Computed values

| Crystal | Symmetry | Theory | Offset of the lowest direct bandgap above the fundamental bandgap (HSE06 hybrid functional with spin–orbit interaction) [eV] | Spin–orbit lowering of the HSE06 gap Eg [eV] |
|---|---|---|---|---|
| InAl2Sb3 (indium aluminum antimonide) | #21 | HSE06 with spin-orbit coupling | 0.00 | 0.22 |
| CuCd2AlTe4 (copper cadmium aluminum telluride) | #121 | HSE06 with spin-orbit coupling | 0.00 | 0.27 |
| luzonite-type In0.75Ga0.25As | #215 | HSE06 with spin-orbit coupling | 0.00 | 0.13 |
| K2MgBeP2 (potassium magnesium beryllium phosphide) | #72 | HSE06 with spin-orbit coupling | 0.04 | 0.01 |